Formula & Space group & Theory & Result \\
\hline
intermetallic CrNi$_6$Rh & #187 & DFT (r2SCAN) & average Bader volume per Cr atom 10.1 Å^3; average Bader volume per Ni atom 11.1 Å^3; average Bader volume per Rh atom 14.4 Å^3 \\
thallium zinc rhodium fluoride TlZnRhF$_6$ & #74 & DFT (r2SCAN) & average Bader volume per Tl atom 33.6 Å^3; average Bader volume per Zn atom 8.4 Å^3; average Bader volume per Rh atom 12.1 Å^3; average Bader volume per F atom 14.0 Å^3 \\